tetragonal SrTcRhSi2 (strontium technetium rhodium silicide) (P4/nmm, No. 129) / DFT (r2SCAN) / atomic volume 18.3 Å3/atom
rock salt zirconium nitride (Fm-3m, No. 225), ε_biax = -2.25% in the (001) plane, all other strains zero / DFT-PBEsol / lowest ω_opt(Γ) (< 0 if imaginary) 502.6 1/cm / e-ph resistivity at room temperature (I ∥ ab) 8.720 μΩ cm / e-ph resistivity at room temperature (I ∥ c) 11.08 μΩ cm / e-ph coupling constant 0.641 / electronic mean free path at room temperature 7.103 nm [measured: unstrained ZrN (Fm-3m): resistivity = 20 μΩ cm (ceramic), electron–phonon coupling constant = 0.67]
tetragonal La4MgZnSi4 (lanthanum magnesium zinc silicide) (P4/m, No. 83) / r²SCAN+rVV10 / atomic volume 24.6 Å3/atom
cubic Pt3CuGa8 intermetallic (Pm-3m, No. 221) / DFT (r2SCAN) / magnetic moment per atom 0.00 μB per atom